amorphous Si-Zn-Ti-O (cation ratio Si:Zn:Ti = 64:24:12); r²SCAN+rVV10 (remark: a learned potential made the glass); site-averaged O Born charge -1.76 e; site-averaged Si Born charge 3.32 e; site-averaged Ti Born charge 3.99 e; site-averaged Zn Born charge 2.02 e